- LiMgP (MgAgAs type, F-43m, 12 atoms per cell): unit cell volume (measured) 216.3 Å³, or 18.03 Å³ per atom
- BaSnO3 (cubic perovskite, Pm-3m, 5 atoms per cell, powder, X-ray diffraction): unit cell volume (measured) 68.97 Å³, or 13.79 Å³ per atom